With DFT-r2SCAN, we obtain for the (311) surface plane of cubic PtCu7 intermetallic (Fm-3m, no. 225) a surface energy of 1.9 J m-2. With DFT-HSE06, we obtain for trigonal Al6BGaN8 (P3m1, no. 156) (on the lattice of InAl6BN8) an average nearest-neighbor distance of 1.852 Å and an avg. NN distance at the Ga site (4 neighbors) of 1.942 Å. With DFT-r2SCAN, we obtain for the (221) surface plane of orthorhombic ThNi4Al intermetallic (Cmmm, no. 65) (no spin) a surface energy of 1.9 J m-2. With r²SCAN+rVV10, we obtain for a LaYO3(100)/AlInP2(001) [zincblende (100)] junction an interface separation energy of 0.948 J m-2, a shortest interfacial contact distance of 2.13 Å and an interface dipole (ID) of -1.06 eV. With PBEsol+SOC, we obtain for tetragonal Hf2TiSb (hafnium titanium antimonide) (P4/mmm, no. 123) an electronic DOS in a window of about ±0.2 eV centered on the Fermi energy of 1.255 states/eV per atom, a max. atomic spin moment ms of 0.274 μB and a maximum absolute site-resolved orbital moment m_orb of 0.041 μB. Calculations on tetragonal LaMg2PtAu intermetallic (I4mm, no. 107) with DFT-r2SCAN yield an absorptive part of the interband relative permittivity at 0.5 eV of 97, an absorptive part of the interband relative permittivity at 0.75 eV of 60, an absorptive part of the interband relative permittivity at 1 eV of 32, an absorptive part of the interband relative permittivity at 1.25 eV of 20, an absorptive part of the interband relative permittivity at 1.5 eV of 13 and an absorptive part of the interband relative permittivity at 2 eV of 14. With r²SCAN with HSE06 band edges, we obtain for a Li-on-Al antisite in cubic lithium aluminum nitride (Ia-3, no. 206) a 0–0 transition energy for electron capture starting from charge state -1 of 2.27 eV, a relaxation energy for electron capture in charge state -1 of 0.59 eV, a ⟨ħω⟩ (e⁻ capture, initial q = -1) of 78 meV, a lower bound on the Huang–Rhys factor S for electron capture in charge state -1 of 7.5, a classical barrier for electron capture by multiphonon emission at a center of charge -1 of 1.21 eV and a free-to-bound emission peak (radiative electron capture, initial q = -1) of 1.68 eV. With r²SCAN+rVV10, we obtain for monoclinic Mn2PtSe6 (manganese platinum selenide) (C2/m, no. 12) (remark: may be too low, without LO-TO splitting) a phonon cut-off frequency ν_max of 296 cm-1. Calculations on hexagonal CGeSi2 (P6_3mc, no. 186) with DFT-HSE06 yield a computed band gap of 0.0 eV. Calculations on orthorhombic La2ZrSe5 (lanthanum zirconium selenide) (Pnma, no. 62) (at 300 K) with r²SCAN+rVV10 yield a phonon frequency below which 50% of the heat is carried of 42 cm-1 and a phonon frequency below which 90% of the heat is carried of 117 cm-1. Calculations on CdHg2In3Sb3S3 (Cm) with DFT (LDA) (remark: doubtful: it includes the strain energy of another functional's geometry) yield an E_f of -0.2 eV/atom. Calculations on orthorhombic TiCuSi (titanium copper silicide) (Pnma, no. 62) with DFT-r2SCAN yield a volume of 14 Å³ per atom. With DFT-PBEsol, we obtain for trigonal AsBGa3N3 (P3m1, no. 156) an electronic DOS in a window of about ±0.2 eV centered on the Fermi energy of 0.125 states/eV per atom. Calculations on orthorhombic Ca6In5Ge (calcium indium germanide) (Cmmm, no. 65) with DFT-r2SCAN yield a wavelength of the dip in R(λ) of 480 nm and a reflectivity at the dip wavelength of 51 %. With r²SCAN+rVV10, we obtain for rhombohedral SrGe4 (strontium germanide) (R-3m, no. 166) a density ρ of 5.17 g/cc, an energy relative to competing phases of 56 meV/atom, a cohesive energy Ec of 3.94 eV/atom and a DOS at EF of 0.06 per eV per atom. Calculations on orthorhombic TlTaV2O8 (thallium tantalum vanadium oxide) (Pnma, no. 62) with DFT-r2SCAN yield an electric field gradient Vzz at Tl of -5.73 ×10²¹ V/m², a Tl quadrupolar asymmetry parameter ηQ of 0.94, an electric field gradient Vzz at Ta of -4.85 ×10²¹ V/m², a Ta quadrupolar asymmetry parameter ηQ of 0.45, an abs(CQ) for Ta of 372 MHz and a frequency of the uppermost Ta NQR line of 78.0 MHz. With DFT-r2SCAN, we obtain for the (110) surface plane of tetragonal YbAg2 intermetallic (I4/mmm, no. 139) (terminated by YbAg2 over YbAg2) a shift of the outer Ag atoms toward the vacuum, relative to the slab midplane of -0.13 Å and a shift of the outer Yb atoms toward the vacuum, relative to the slab midplane of 0.13 Å. With PET-MAD-S 1.6 (machine-learned potential), we obtain for Si6GeCSn4 (C2) a volume of 23 Å³ per atom. Calculations on triclinic C12H24MnN6O8 (P-1, no. 2) with DFT-HSE06 yield a computed band gap of 3.0 eV. Calculations on cerussite (lead(II) carbonate) (Pnma, no. 62) with DFT-r2SCAN yield a mh* along c of 1.3 m_0, a mh* along b of 1.7 m_0 and a mh* along a of 4.7 m_0. Calculations on rhombohedral Ba2Sr3Al9 intermetallic (R-3m, no. 166) with DFT-r2SCAN yield an electric field gradient Vzz at Ba of 2.24 ×10²¹ V/m², a Ba quadrupolar asymmetry parameter ηQ of 0.00, an abs(CQ) for Ba of 12.8 MHz and a frequency of the uppermost Ba NQR line of 6.40 MHz. With DFT-r2SCAN, we obtain for orthorhombic TiMo2 intermetallic (Fmmm, no. 69) an abs(CQ) for Mo of 1.01 MHz and a frequency of the uppermost Mo NQR line of 0.304 MHz. With DFT-r2SCAN, we obtain for a chemically disordered alloy of Zn0.35Mg0.65WO4 (P2/c, no. 13) a volume of 11 Å³ per atom. Calculations on LaGdS2 (R-3m) with DFT-r2SCAN yield a CIELAB lightness L* of 74, a CIELAB red-green coordinate a* of 12, a b* value of 23 and a CIELAB chroma C* of 25. With DFT-r2SCAN, we obtain for cubic lead monosulfide (Pm-3m, no. 221) a computed band gap including spin-orbit coupling of 0.00 eV. As measured, PbS (NaCl type, Fm-3m) has a band gap of 0.42 eV (300 K, direct). With r²SCAN+rVV10, we obtain for BaSn2P2 (P42mc) an electric field gradient Vzz at P of -7.47 ×10²¹ V/m² and a P quadrupolar asymmetry parameter ηQ of 0.30. With DFT-r2SCAN, we obtain for monoclinic Ca2Mg3Au2In intermetallic (Cm, no. 8) a Fermi-level DOS projected onto Ca 3d orbitals (per eV per Ca atom) of 0.49, a Fermi-level DOS projected onto Au 5d orbitals (per eV per Au atom) of 0.046, a Fermi-level DOS projected onto In 5s orbitals (per eV per In atom) of 0.042 and a Fermi-level DOS projected onto In 5p orbitals (per eV per In atom) of 0.72. With DFT-r2SCAN, we obtain for a chemically disordered alloy of Y0.5Zr0.5Si (Cmcm, no. 63) a volume of 20 Å³ per atom. With DFT (LDA), we obtain for trigonal CrTiAs2 (chromium titanium arsenide) (P-3m1, no. 164) a net magnetization of 0.0 μB/atom. Calculations on monoclinic ordered Ge0.875Si0.125 (Cm, no. 8) with Tersoff (force field) yield a frequency of the lowest Γ-point optical mode (negative values denote imaginary frequencies) of 113.0 cm-1. With DFT-r2SCAN, we obtain for tetragonal Ti4CrBi2 intermetallic (I4/mcm, no. 140) a molecular-field ordering temperature of 281 K, a TCW of 281 K and an energy span of the magnon dispersion of 238 meV. With DFT-r2SCAN, we obtain for tetragonal FeCo15Ni4 intermetallic (P4/mmm, no. 123) (at 2.5 GPa) a dilatation ΔV/V of -1.417 %.